First-principles data

Nb5SiB2 T2 phase
functional: r²SCAN
energy above the ground-state hull: 0.0 meV per atom
cohesive energy of the solid: 6.88 eV atom⁻¹
density of states at the Fermi level: 0.37 per eV per atom
unenhanced Sommerfeld coefficient γ: 7.04 mJ/(mol K²)
calculated density: 7.52 g cm⁻³

NaAlSe2 in #140, element: Na
functional: r²SCAN, harmonic
r2SCAN first phonon gap ω_top/ω_bottom (no gap = 1): 1.37
r2SCAN-calculated energy of zero-point motion: 31.8 meV per atom
vib. entropy (298 K, r2SCAN): 144.4 J/(mol K)
r2SCAN Na-projected mean phonon frequency ⟨ω⟩: 102 cm^-1
mean force constant of Na (r2SCAN): 16 N/m
1D u_rms(Na) at 0 K (r2SCAN): 0.0916 angstrom

CsCrSO6 in #149
functional: PBEsol+DMFT
Sommerfeld constant: 44.289 mJ/(mol K²)

amorphous Hf49Si26La25 oxide
functional: r²SCAN+rVV10
remark: a learned potential made the glass
vibrational contribution to the entropy at 300 K: 2.41 k_B per atom
zero-point vibrational energy (ZPVE): 73.3 meV per atom

Mn2CoIr in #119
functional: r²SCAN
energy above the ground-state hull: 79 meV per atom
cohesive energy of the solid: 4.83 eV atom⁻¹
density of states at the Fermi level: 0.65 per eV per atom
unenhanced Sommerfeld coefficient γ: 6.12 mJ/(mol K²)
calculated density: 11.46 g cm⁻³
formation energy per atom including spin-orbit coupling: -0.251 eV atom⁻¹

Sr2PtAgIn4 in #38
functional: r²SCAN
energy above the ground-state hull: 26 meV per atom
cohesive energy of the solid: 3.32 eV atom⁻¹
density of states at the Fermi level: 0.38 per eV per atom
unenhanced Sommerfeld coefficient γ: 7.20 mJ/(mol K²)
calculated density: 7.68 g cm⁻³
formation energy per atom including spin-orbit coupling: -0.601 eV atom⁻¹

MgRhSi in #129
functional: r²SCAN
energy above the ground-state hull: 79 meV per atom
cohesive energy of the solid: 4.61 eV atom⁻¹
density of states at the Fermi level: 0.41 per eV per atom
unenhanced Sommerfeld coefficient γ: 2.88 mJ/(mol K²)
calculated density: 5.28 g cm⁻³

TlZr2(PO4)3 in R-3c
functional: r²SCAN
phonon contribution to the entropy (T = 50 K): 49 J/(mol K)
phonon contribution to the entropy (T = 100 K): 121 J/(mol K)
phonon contribution to the entropy (T = 200 K): 252 J/(mol K)
phonon contribution to the entropy (T = 298 K): 360 J/(mol K)
phonon contribution to the entropy (T = 600 K): 605 J/(mol K)
phonon contribution to the entropy (T = 1000 K): 814 J/(mol K)

Y2Sc4Si3O2 in #139
functional: r²SCAN
energy above the ground-state hull: 23 meV per atom
cohesive energy of the solid: 5.74 eV atom⁻¹
density of states at the Fermi level: 0.46 per eV per atom
unenhanced Sommerfeld coefficient γ: 12.0 mJ/(mol K²)
calculated density: 3.84 g cm⁻³

hydrogen iodide (HI) in #15
functional: r²SCAN+rVV10
heat capacity at constant volume (50 K): 22.0 J/(mol K)
heat capacity at constant volume (100 K): 27.4 J/(mol K)
heat capacity at constant volume (200 K): 35.2 J/(mol K)
heat capacity at constant volume (298 K): 38.2 J/(mol K)
heat capacity at constant volume (600 K): 42.2 J/(mol K)
heat capacity at constant volume (1000 K): 45.6 J/(mol K)

amorphous As39Ge9Se52
functional: r²SCAN+rVV10
remark: a learned potential made the glass
vibrational contribution to the entropy at 300 K: 4.88 k_B per atom
zero-point vibrational energy (ZPVE): 27.3 meV per atom

Ba6Sr5Mg in Immm
functional: r²SCAN
energy above the ground-state hull: 29 meV per atom
cohesive energy of the solid: 1.91 eV atom⁻¹
density of states at the Fermi level: 0.67 per eV per atom
unenhanced Sommerfeld coefficient γ: 19.0 mJ/(mol K²)
calculated density: 3.06 g cm⁻³

telluronevskite (Bi3TeSe2)
functional: r²SCAN+rVV10
heat capacity at constant volume (50 K): 88.8 J/(mol K)
heat capacity at constant volume (100 K): 128.4 J/(mol K)
heat capacity at constant volume (200 K): 143.4 J/(mol K)
heat capacity at constant volume (298 K): 147.0 J/(mol K)
heat capacity at constant volume (600 K): 148.8 J/(mol K)
heat capacity at constant volume (1000 K): 149.4 J/(mol K)

Ba3Au in #63
functional: r²SCAN+rVV10
energy above the ground-state hull: 8 meV per atom
cohesive energy of the solid: 3.01 eV atom⁻¹
density of states at the Fermi level: 0.90 per eV per atom
unenhanced Sommerfeld coefficient γ: 8.48 mJ/(mol K²)
calculated density: 5.45 g cm⁻³
formation energy per atom including spin-orbit coupling: -0.390 eV atom⁻¹

Ba3MgTaNbO9 in P3m1
functional: r²SCAN
phonon contribution to the entropy (T = 50 K): 26 J/(mol K)
phonon contribution to the entropy (T = 100 K): 93 J/(mol K)
phonon contribution to the entropy (T = 200 K): 231 J/(mol K)
phonon contribution to the entropy (T = 298 K): 342 J/(mol K)
phonon contribution to the entropy (T = 600 K): 573 J/(mol K)
phonon contribution to the entropy (T = 1000 K): 758 J/(mol K)

Zn2PdO4 in #74
functional: r²SCAN
phonon contribution to the entropy (T = 50 K): 7.7 J/(mol K)
phonon contribution to the entropy (T = 100 K): 31.5 J/(mol K)
phonon contribution to the entropy (T = 200 K): 85.4 J/(mol K)
phonon contribution to the entropy (T = 298 K): 133.0 J/(mol K)
phonon contribution to the entropy (T = 600 K): 238.0 J/(mol K)
phonon contribution to the entropy (T = 1000 K): 323.4 J/(mol K)